With MACE-MPA-0 (machine-learned potential), we obtain for Ti2HfO5 (Cm) a unit cell volume (32 atoms) of 390.1 Å³.
With r²SCAN+D3(BJ), we obtain for TiAlBr$_6$ (R$\bar{3}$, No. 148) a unit cell volume (hexagonal axes, Z = 3) of 610.0 Å³.
Calculations on Si$_3$B$_4$ (P$\bar{1}$, No. 2) with DFT (r2SCAN) yield a cell volume V of 520.4 Å³ and a number of formula units Z of 6.
With MACE-MPA-0 (machine-learned potential), we obtain for CoPtSi$_2$ (Pmn2$_1$, No. 31) a volume of the unit cell (Z = 2) of 108.1 Å³ and a volume per atom of 13.51 Å³.